Q: What does r2SCAN+rVV10 give for the (111) facet of Cu2HgSiTe2Se2 in Fmm2?
A: The surface energy is 0.47 J/m².

Task: estimate the PBEsol+DMFT result for BaSrCuO3 in Pmmn (2 + 2 superlattice).
Answer: calculated band gap 0.00 eV

Task: estimate the r²SCAN result for Sc4RuIr3 in I4/mmm.
Answer: mean Bader basin volume (Sc) 9.5 Å³, mean Bader basin volume (Ru) 21.2 Å³ and mean Bader basin volume (Ir) 24.1 Å³

Task: estimate the r2SCAN+rVV10 result for C10H9AgF3N3O3S in P-1.
Answer: elastic constant (C11) 24.5 GPa, elastic constant (C12) 13.8 GPa, elastic constant (C13) 13.4 GPa, elastic constant (C22) 40.5 GPa, elastic constant (C23) 12.3 GPa and elastic constant (C33) 18.3 GPa

Task: estimate the r2SCAN+rVV10 result for Tl4HfS4 in P21/c.
Answer: magnetic moment 0.00 μB per atom

Task: estimate the r2SCAN with HSE06 band edges result for Te on Sb's site in IrSb2 in P21/c (site 4e at 0.16 0.64 0.32, in the growth that favours it most) (remark: further charges may be stable).
Answer: formation energy with Fermi level at valence band top (charge +1) -0.02 eV, formation energy with Fermi level at valence band top (charge 0) 0.62 eV and formation energy with Fermi level at valence band top (charge -1) 1.09 eV

Q: What does r²SCAN give for Au2ZnAl2 in Pmmn?
A: The interband ε2 (3 eV) is 13 and the interband ε2 (5 eV) is 4.2.

Q: What does r²SCAN give for Ti3NiSi3 in C2/m?
A: The resistivity times mean free path along worst axis is 24.9 ×10⁻¹⁶ Ω m².

Task: estimate the SevenNet-l3i5 (machine-learned potential) result for CrMo2Co6Zn3 in Cmmm.
Answer: lowest optical phonon at the zone centre (negative if imaginary) 85.00 cm⁻¹

Q: What does r²SCAN give for Hf2MoCo in P4/mmm?
A: The bulk modulus is 155 GPa.

Q: What does r²SCAN give for Sr2AgZn in P21/m?
A: The unscreened plasma energy of free electrons is 3.74 eV, the least unscreened plasma energy over polarisations is 2.87 eV, the lowest plasmon is 4.28 eV, the width of clear window above plasmon is 0.00 eV, the plasmonic quality −ε1/ε2 at 633 nm is 1.1 and the sunlight absorbed by an opaque piece is 29 %.

Q: What does r²SCAN give for the (111) facet of Cu3GaAl2Se6 in C2 (outermost layer 3 Se, subsurface 3 Al, 3 Se and Ga2Al, from the bulk band edges)?
A: The surface ionization energy is 5.32 eV.

Q: What does r²SCAN give for La7Zn3 in C2/m?
A: The plasma frequency is 2.31 eV, the rms Fermi velocity is 2.57 ×10⁵ m/s, the resistivity times mean free path is 25.0 ×10⁻¹⁶ Ω m², the lowest plasma frequency is 1.92 eV, the highest plasma frequency is 2.58 eV and the resistivity times mean free path along best axis is 20.6 ×10⁻¹⁶ Ω m².

Task: estimate the r²SCAN result for Au substituting for Cu (5-fold site) in La2PdCu3Zn4 in P-4m2 (1 in 12).
Answer: lattice constant a 4.324 Å, lattice constant c 9.935 Å, mean distance from the doped site to its 5 nearest neighbours 2.620 Å and change in volume per atom 0.759 %

Task: estimate the r²SCAN result for TaNbRh2Sn2 in Pm.
Answer: distance to the next valence band 0.00 eV

Q: What does r2SCAN with the gap of HSE06, with independent particles give for tungsten trioxide in R-3c (gap: HSE06)?
A: The thickness for an optical density of 3 at 193 nm is 54 nm, the film's refractive index n at 193 nm is 1.48 and the film's extinction coefficient k at 193 nm is 2.04.

Q: What does r²SCAN give for YVFe2 in P4/mmm?
A: The states at the Fermi level is 1.29 per eV per atom.

Q: What does r2SCAN+rVV10 give for C5H9FN2O3 in P212121?
A: The electron mass (along a) is 1.3 m_e, the electron mass (along c) is 3.0 m_e and the electron mass (along b) is 7.7 m_e.

Task: estimate the LDA result for Co2Ag2CuNi in C2/m (remark: doubtful: it includes the strain energy of another functional's geometry).
Answer: formation energy 0.32 eV per atom

Task: estimate the r²SCAN result for Pt5Pd2Zn in Pbam.
Answer: lattice constant a 5.498 Å, lattice constant b 11.04 Å and lattice constant c 3.935 Å

Q: What does r2SCAN with spin–orbit coupling give for holes in CuAs3O8 in C2/m (remark: The undoped crystal's own electrons and holes change the coefficient by 10 μV/K or more up to 10²⁰ per cm³ at 300 K, up to 10²¹ at 600 K and up to 10²¹ at 900 K, and the second set's often at heavier doping and lower temperature too. Those values, of which some even have their sign reversed, hang on the gap, and on giving electrons and holes the same relaxation time. r2SCAN usually makes a gap too narrow. HSE06 gives these bands a gap of 0.96 eV; The holes are so heavy that they may hop rather than move in bands, which the calculation assumes)?
A: The Seebeck coefficient at 900 K (doping 1e+18 per cm³) is -121 μV/K, the Seebeck coefficient at 900 K (doping 1e+19 per cm³) is -120 μV/K, the Seebeck coefficient at 900 K (doping 1e+20 per cm³) is -118 μV/K and the Seebeck coefficient at 900 K (doping 1e+21 per cm³) is -18 μV/K.

Task: estimate the r²SCAN result for tolovkite (IrSbS) (at 600 K).
Answer: frequency below which heat is carried in 100 nm grains (50%) 76 cm-1 and frequency below which heat is carried in 100 nm grains (90%) 123 cm-1

Task: estimate the r²SCAN result for RhOF in P21.
Answer: energy above hull 96 meV/atom, cohesive energy 4.26 eV/atom and density 6.59 g/cm³

Task: estimate the r2SCAN with HSE06 band edges result for carbon incorporated on the nitrogen sublattice in Ba2ZnN2 in I4/mmm (in the growth that favours it most).
Answer: formation energy with Fermi level at valence band top (charge +1) 2.94 eV, formation energy with Fermi level at valence band top (charge 0) 3.46 eV and formation energy with Fermi level at valence band top (charge -1) 4.39 eV